First-principles data

| Formula | Space group | Functional | Result |
|---|---|---|---|
| Pb1 Sb1 Y2 Zr2 | Imma | PET-MAD-S 1.6 (machine-learned potential) | unit cell volume 632.5 Å³; number of atoms in the cell 24 |
| Sc7Cu2Te2 | Imm2 | r2SCAN | conventional cell volume (Z = 2) 486.2 Å³; volume per atom 22.10 Å³ |
| IrPdNi2Ge2 | P4mm | MS1 | volume of the unit cell 77.95 Å³; number of atoms in the cell 6 |
| Ca1 Cu2 O2 | I4_1/amd | MACE-MPA-0 (machine-learned potential) | unit-cell volume (Z = 4) 271.8 Å³ |
| Ag1 Br5 Pb2 | C2/c | PBE | volume of the conventional unit cell (32 atoms) 987.5 Å³; volume per atom 30.86 Å³ |
| BeGeP2 | Pmc21 | r2SCAN | conventional cell volume (8 atoms) 140.1 Å³ |
| delafossite PdCoO2 | R-3m | AM05 | unit cell volume (hexagonal axes) 120.7 Å³; number of formula units Z 3; volume per atom 10.06 Å³ |
| Ag2 Ge1 Se8 Si1 Sn2 | C2 | HSE12 | volume of the unit cell 833.8 Å³; number of formula units Z 2 |
| F2 H4 K1 Na5 | P-3m1 | r²SCAN+rVV10 | volume of the conventional unit cell (12 atoms) 169.4 Å³ |
| Ni2 Sc1 Ti2 Zr1 | Pmc2_1 | r2SCAN | unit cell volume (Z = 2) 201.0 Å³ |
| Co1 Cu5 Sn6 | P-3m1 | PBEsol | unit-cell volume 215.1 Å³; number of atoms in the cell 12 |
| O2 Sb1 Tl1 | C2/c | rev-vdW-DF2 | cell volume V 334.2 Å³; number of formula units Z 4; volume per atom 20.89 Å³ |
| IrCoNi2Si4 | Pm | PET-OMat-S (machine-learned potential) | unit cell volume 101.4 Å³; number of formula units Z 1 |
| Mg1 Sc2 Zr1 | Pmm2 | r2SCAN | volume of the conventional unit cell (4 atoms) 94.84 Å³ |
| LiYPdPb | F-43m | PBEsol | unit cell volume (Z = 4) 305.6 Å³ |
| N2 Po1 Th2 | I4/mmm | HSEsol | volume of the conventional unit cell (10 atoms) 220.4 Å³ |
| Nb8 Ni3 Pt1 | C2/m | r2SCAN | cell volume V 379.3 Å³; number of atoms in the cell 24 |
| (NH4)2CuF4·2H2O | C2/c | r²SCAN+rVV10 | volume of the unit cell 641.8 Å³; number of atoms in the cell 84 |
| Al1 Nb1 O6 Pt1 | Pbcn | r2SCAN | cell volume V (36 atoms) 371.2 Å³; volume per atom 10.31 Å³ |
| CaSn2Se3 | Immm | r²SCAN+rVV10 | unit cell volume (12 atoms) 321.4 Å³ |
| Br2 Fr1 K2 O1 Rb1 | I4mm | r2SCAN | cell volume (14 atoms) 494.7 Å³ |
| O8 Pb1 Si2 Zr1 | I-4m2 | r²SCAN+rVV10 | cell volume V 268.8 Å³; number of formula units Z 2 |
| Nd2CuO4 | I4/mmm | SevenNet-l3i5 (machine-learned potential) | unit cell volume (Z = 2) 194.8 Å³ |
| O4 Sc1 Ta1 | P-4m2 | PBEsol | unit cell volume (6 atoms) 62.31 Å³ |